Calculated properties

orthorhombic MnIrPt14 (Amm2, No. 38) / r2SCAN meta-GGA / formation energy relative to the convex hull 59 meV atom⁻¹ / atomization energy per atom 5.69 eV/atom / density of states at the Fermi energy 1.51 per eV per atom / γ_band 56.8 mJ/(mol K²) / density 20.35 g/cm3 / formation energy with SOC -0.073 eV/atom
LaAu3Si2 (C2/m) / r2SCAN meta-GGA / formation energy relative to the convex hull 39 meV atom⁻¹ / atomization energy per atom 4.48 eV/atom / density of states at the Fermi energy 0.32 per eV per atom / γ_band 4.62 mJ/(mol K²) / density 11.02 g/cm3 / formation energy with SOC -0.577 eV/atom
tetragonal CaSc4Pt5 (P4/mmm, No. 123) / r2SCAN meta-GGA / formation energy relative to the convex hull 1 meV atom⁻¹ / atomization energy per atom 5.92 eV/atom / density of states at the Fermi energy 0.48 per eV per atom / γ_band 11.3 mJ/(mol K²) / density 10.79 g/cm3 / formation energy with SOC -1.223 eV/atom
orthorhombic YBi2F11 (Ibam, No. 72) / r2SCAN meta-GGA / formation energy relative to the convex hull 58 meV atom⁻¹ / atomization energy per atom 4.11 eV/atom / density of states at the Fermi energy 0.06 per eV per atom / γ_band 2.1 mJ/(mol K²) / density 5.32 g/cm3 / formation energy with SOC -2.718 eV/atom
orthorhombic YCoOs (Imma, No. 74) / r2SCAN meta-GGA / formation energy relative to the convex hull 0.0 meV atom⁻¹ / atomization energy per atom 5.91 eV/atom / density of states at the Fermi energy 0.46 per eV per atom / γ_band 3.24 mJ/(mol K²) / density 11.08 g/cm3 / formation energy with SOC -0.264 eV/atom
cubic Y2Ir6B (Fm-3m, No. 225) / r2SCAN meta-GGA / formation energy relative to the convex hull 0.0 meV atom⁻¹ / atomization energy per atom 7.06 eV/atom / density of states at the Fermi energy 0.40 per eV per atom / γ_band 8.55 mJ/(mol K²) / density 16.15 g/cm3 / formation energy with SOC -0.679 eV/atom
rhombohedral MnSc3S6 (R3, No. 146) / r2SCAN meta-GGA / formation energy relative to the convex hull 94 meV atom⁻¹ / atomization energy per atom 5.09 eV/atom / density of states at the Fermi energy 0.41 per eV per atom / γ_band 9.6 mJ/(mol K²) / density 3.12 g/cm3
Zr11Co4Al9 (Cmmm) / r2SCAN meta-GGA / formation energy relative to the convex hull 30 meV atom⁻¹ / atomization energy per atom 5.23 eV/atom / density of states at the Fermi energy 0.47 per eV per atom / γ_band 26.9 mJ/(mol K²) / density 5.69 g/cm3
Ce2PdIn8 (P4/mmm) / r2SCAN meta-GGA / formation energy relative to the convex hull 0.0 meV atom⁻¹ / atomization energy per atom 3.40 eV/atom / density of states at the Fermi energy 0.49 per eV per atom / γ_band 12.8 mJ/(mol K²) / density 7.95 g/cm3; vs measured: Sommerfeld coefficient = 1496 mJ/(mol K²) (Ho2CoGa8 type, approximate, heavy-fermion state at low temperature)
orthorhombic Sc2PtSe (Cmcm, No. 63) / r2SCAN meta-GGA / formation energy relative to the convex hull 16 meV atom⁻¹ / atomization energy per atom 5.63 eV/atom / density of states at the Fermi energy 0.70 per eV per atom / γ_band 6.60 mJ/(mol K²) / density 7.65 g/cm3 / formation energy with SOC -1.559 eV/atom
MoPt14Zn (P4/mmm) / r2SCAN meta-GGA / formation energy relative to the convex hull 20 meV atom⁻¹ / atomization energy per atom 5.61 eV/atom / density of states at the Fermi energy 1.00 per eV per atom / γ_band 37.6 mJ/(mol K²) / density 19.83 g/cm3 / formation energy with SOC -0.176 eV/atom
orthorhombic CaMg6Cu6 (Immm, No. 71) / r2SCAN meta-GGA / formation energy relative to the convex hull 42 meV atom⁻¹ / atomization energy per atom 2.83 eV/atom / density of states at the Fermi energy 0.40 per eV per atom / γ_band 12.3 mJ/(mol K²) / density 4.34 g/cm3
orthorhombic Nb12PtAl3 (Pmmm, No. 47) / r2SCAN meta-GGA / formation energy relative to the convex hull 16 meV atom⁻¹ / atomization energy per atom 6.16 eV/atom / density of states at the Fermi energy 1.11 per eV per atom / γ_band 41.8 mJ/(mol K²) / density 8.31 g/cm3 / formation energy with SOC -0.308 eV/atom
AgMg2SnSe4 (I-42m) / r²SCAN+rVV10 / formation energy relative to the convex hull 132 meV atom⁻¹ / atomization energy per atom 3.42 eV/atom / density of states at the Fermi energy 0.31 per eV per atom / γ_band 5.84 mJ/(mol K²) / density 4.41 g/cm3 / formation energy with SOC -0.780 eV/atom
tetragonal Co4ZnAl5 (P4/mmm, No. 123) / r2SCAN meta-GGA / formation energy relative to the convex hull 37 meV atom⁻¹ / atomization energy per atom 4.25 eV/atom / density of states at the Fermi energy 0.23 per eV per atom / γ_band 5.4 mJ/(mol K²) / density 6.01 g/cm3
orthorhombic CmFe2AsN (Cmcm, No. 63) / r2SCAN meta-GGA / formation energy relative to the convex hull 0.0 meV atom⁻¹ / atomization energy per atom 4.87 eV/atom / density of states at the Fermi energy 0.39 per eV per atom / γ_band 1.12 ×10⁻⁴ k_B/K per atom / density 10.26 g/cm3 / net magnetic moment 6.8 μB per formula unit
rhombohedral Nd4PmTm3Se8 (R-3m, No. 166) / r²SCAN+rVV10 / formation energy relative to the convex hull 7 meV atom⁻¹ / density of states at the Fermi energy 0.44 per eV per atom / γ_band 16.6 mJ/(mol K²) / density 7.83 g/cm3
hexagonal Zn5Bi (P6/mmm, No. 191) / r2SCAN meta-GGA / formation energy relative to the convex hull 155 meV atom⁻¹ / atomization energy per atom 1.45 eV/atom / density of states at the Fermi energy 0.32 per eV per atom / γ_band 4.50 mJ/(mol K²) / density 8.35 g/cm3 / formation energy with SOC 0.166 eV/atom
Na2Ni2USe4 (P-1) / r2SCAN meta-GGA / formation energy relative to the convex hull 81 meV atom⁻¹ / atomization energy per atom 4.05 eV/atom / density of states at the Fermi energy 0.27 per eV per atom / γ_band 5.67 mJ/(mol K²) / density 6.02 g/cm3 / formation energy with SOC -1.046 eV/atom
tetragonal ZrTiInAl (P4mm, No. 99) / r2SCAN meta-GGA / formation energy relative to the convex hull 46 meV atom⁻¹ / atomization energy per atom 4.48 eV/atom / density of states at the Fermi energy 0.72 per eV per atom / γ_band 6.76 mJ/(mol K²) / density 6.13 g/cm3
rhombohedral Th2Ga2Te (R-3m, No. 166) / r²SCAN+rVV10 / formation energy relative to the convex hull 0.0 meV atom⁻¹ / atomization energy per atom 5.22 eV/atom / density of states at the Fermi energy 0.44 per eV per atom / γ_band 5.20 mJ/(mol K²) / density 9.39 g/cm3 / formation energy with SOC -0.967 eV/atom
monoclinic Ca2MnNi2 (C2/m, No. 12) / r2SCAN meta-GGA / formation energy relative to the convex hull 92 meV atom⁻¹ / atomization energy per atom 3.42 eV/atom / density of states at the Fermi energy 0.48 per eV per atom / γ_band 5.70 mJ/(mol K²) / density 4.26 g/cm3
tetragonal Ba2CuAu3Ga4 (P-4m2, No. 115) / r2SCAN meta-GGA / formation energy relative to the convex hull 43 meV atom⁻¹ / atomization energy per atom 3.49 eV/atom / density of states at the Fermi energy 0.54 per eV per atom / γ_band 12.7 mJ/(mol K²) / density 9.00 g/cm3 / formation energy with SOC -0.551 eV/atom
orthorhombic Hf3Mo2Pd (Cmmm, No. 65) / r2SCAN meta-GGA / formation energy relative to the convex hull 69 meV atom⁻¹ / atomization energy per atom 6.02 eV/atom / density of states at the Fermi energy 1.01 per eV per atom / γ_band 14.28 mJ/(mol K²) / density 12.8 g/cm3 / formation energy with SOC -0.280 eV/atom
CsTlPuTe3 (P21/m) / r²SCAN+rVV10 / formation energy relative to the convex hull 66 meV atom⁻¹ / atomization energy per atom 3.40 eV/atom / density of states at the Fermi energy 0.37 per eV per atom / γ_band 5.28 mJ/(mol K²) / density 6.74 g/cm3 / formation energy with SOC -1.005 eV/atom
rhombohedral Zn3Al9S16 (R3m, No. 160) / r2SCAN meta-GGA / formation energy relative to the convex hull 31 meV atom⁻¹ / atomization energy per atom 4.17 eV/atom / density of states at the Fermi energy 0.11 per eV per atom / γ_band 7.3 mJ/(mol K²) / density 3.14 g/cm3
orthorhombic AgPuO4 (Cmmm, No. 65) / r2SCAN meta-GGA / formation energy relative to the convex hull 50 meV atom⁻¹ / atomization energy per atom 4.71 eV/atom / density of states at the Fermi energy 0.10 per eV per atom / γ_band 1.38 mJ/(mol K²) / density 8.17 g/cm3 / formation energy with SOC -1.873 eV/atom
hexagonal Cu5In (P-62m, No. 189) / r2SCAN meta-GGA / formation energy relative to the convex hull 35 meV atom⁻¹ / atomization energy per atom 3.63 eV/atom / density of states at the Fermi energy 0.28 per eV per atom / γ_band 3.96 mJ/(mol K²) / density 9.19 g/cm3
rhombohedral Ca2BiS (R-3m, No. 166) / r²SCAN+rVV10 / formation energy relative to the convex hull 88 meV atom⁻¹ / atomization energy per atom 4.14 eV/atom / density of states at the Fermi energy 0.34 per eV per atom / γ_band 3.24 mJ/(mol K²) / density 4.86 g/cm3 / formation energy with SOC -1.631 eV/atom
Sc2Rh3Sn (P-3m1) / r2SCAN meta-GGA / formation energy relative to the convex hull 18 meV atom⁻¹ / atomization energy per atom 5.57 eV/atom / density of states at the Fermi energy 0.59 per eV per atom / γ_band 8.40 mJ/(mol K²) / density 8.70 g/cm3 / formation energy with SOC -0.964 eV/atom
tetragonal LaHfSn (P4/nmm, No. 129) / r2SCAN meta-GGA / formation energy relative to the convex hull 69 meV atom⁻¹ / atomization energy per atom 5.10 eV/atom / density of states at the Fermi energy 0.53 per eV per atom / γ_band 3.78 mJ/(mol K²) / density 8.38 g/cm3 / formation energy with SOC -0.583 eV/atom
monoclinic KPbPu2Br8 (P2/m, No. 10) / r²SCAN+rVV10 / formation energy relative to the convex hull 89 meV atom⁻¹ / atomization energy per atom 3.62 eV/atom / density of states at the Fermi energy 0.45 per eV per atom / γ_band 12.7 mJ/(mol K²) / density 5.24 g/cm3 / formation energy with SOC -1.618 eV/atom